compound, space group, theory, remark, result
GaAl7As8, "Pmm2, No. 25", PET-OMAD-S (machine-learned potential), -, cell volume 366.1 Å³; number of formula units Z 1
Xe, "Pm-3n, No. 223", rVV10, -, unit cell volume (8 atoms) 461.2 Å³; volume per atom 57.65 Å³
Hf7TeO16, Pc, r²SCAN, -, conventional cell volume 567.4 Å³; number of atoms in the cell 48; volume per atom 11.82 Å³
In2Al2PSbAs2, "Pm, No. 6", AM05, -, unit cell volume (8 atoms) 210.3 Å³; volume per atom 26.28 Å³
WN, P63mc, GGA-PBEsol, -, volume of the unit cell (16 atoms) 159.7 Å³
Nb4TaCN4, "P-6m2, No. 187", rev-vdW-DF2, -, unit cell volume 110.8 Å³; number of atoms in the cell 10
HfPdCu, "I4mm, No. 107", PET-OMat-S (machine-learned potential), -, cell volume (Z = 2) 96.88 Å³
TaCuGa2, "P4/mmm, No. 123", HSE, -, conventional cell volume 58.86 Å³; number of atoms in the cell 4
MgHgZn3S5, R3m, GGA-PBEsol, -, "unit cell volume (hexagonal axes, 30 atoms) 631.7 Å³"
Ge2BiSb3Te8, "Pm, No. 6", GGA-PBE, -, unit cell volume (Z = 1) 439.7 Å³
Li2Ni3F8, "R-3m, No. 166", rev-vdW-DF2, -, "unit-cell volume (hexagonal axes, 39 atoms) 441.6 Å³; volume per atom 11.32 Å³"
WRu3In2, "P4/mmm, No. 123", r²SCAN, -, unit cell volume 95.39 Å³; number of formula units Z 1; volume per atom 15.90 Å³
InSnCl3, "Cmcm, No. 63", r2SCAN+rVV10, -, unit cell volume 577.0 Å³; number of formula units Z 4
FeCo2, "P-6m2, No. 187", GGA-PBEsol, "doubtful: the run may have ended in a false, metastable or unconverged electronic or spin state", cell volume V 62.06 Å³; number of formula units Z 2
AgNa3O2, "R-3m, No. 166", GGA-PBEsol, -, "cell volume (hexagonal axes, Z = 3) 352.2 Å³; volume per atom 19.56 Å³"
SrLa2Se4, "Fd-3m, No. 227", r2SCAN+rVV10, -, volume of the unit cell 1998 Å³; number of atoms in the cell 56